the FeSnF4(100) surface (P-1) (outermost layer a half-occupied layer of Fe, subsurface F, from the bulk band edges) was studied in r2SCAN+U, where its surface electron affinity equals 2.66 eV. Neutral silicon on the bromine site in a sheet of Ac2SiBr2 (35-atom host supercell) was studied in HISS (remark: doubtful), where its electron affinity equals 3.76 eV. Within r2SCAN+rVV10, the Bi4SeS5(201) surface (C2/m) (outermost layer a half-occupied layer of Se, subsurface S, from the bulk band edges) is found to have a surface electron affinity of 5.03 eV. Within r²SCAN, the CeHf7O16(100) surface (P-1) (outermost layer O, subsurface O and 2 O, from the bulk band edges) is found to have a surface electron affinity of 3.65 eV. Within r²SCAN, the paraelectric BaAl2O4(10-11) surface (outermost layer a half-occupied layer of O, subsurface O and Al, from the bulk band edges) is found to have a surface electron affinity of 1.99 eV. Within GGA-PBEsol, the Na3LaCl6(11-20) surface (R-3) (thickness t = 10.5 Å) is found to have a surface electron affinity of 3.06 eV. A free-standing 2D crystal of LiZnCl3 (Cmc2_1) (3L) was studied in vdW-DF3-opt2, where its surface electron affinity equals 3.60 eV. the NbN(110) surface (I4_1md) (thickness t = 5.1 Å) was studied in LAK, where its surface electron affinity equals 2.75 eV. Within HSE12, the (100) surface of LiBaGaP2 (C2/m) (5.4 Å film) is found to have a surface electron affinity of 2.35 eV. the Rb2PuO2Cl4(100) surface (C2/m) (outermost layer Rb, subsurface O, from the bulk band edges) was studied in HSE, where its surface electron affinity equals 4.43 eV. the AgB2S4O16(100) surface (P-1) (outermost layer O, subsurface SO2, from the bulk band edges) was studied in r²SCAN, where its surface electron affinity equals 7.95 eV. the SrZnTi2O6(010) surface (C2/c) (outermost layer Zn, subsurface 2 O and Sr, from the bulk band edges) was studied in r²SCAN, where its surface electron affinity equals 2.28 eV. Within r²SCAN, the (101) surface of VSbO4 (I41md) (ending in half a plane of O over Sb, from the bulk band edges) is found to have a surface electron affinity of 3.91 eV. The (010) surface of In2Se3 (Cc) (ending in InSe2 over Se, from the bulk band edges) was studied in HSE, where its surface electron affinity equals 4.39 eV. Measurements on In2Se3 (α) find a surface electron affinity of 3.6 eV (nanostructure, 57 nm thick nanosheet). Within r²SCAN, the (010) surface of Cs4RhO4 (C2/m) (6.6 Å film) is found to have a surface electron affinity of 0.63 eV. the Rb2In3(110) surface (I4/mmm) (outermost layer In, subsurface RbIn, from the bulk band edges) was studied in r²SCAN, where its surface electron affinity equals 2.97 eV.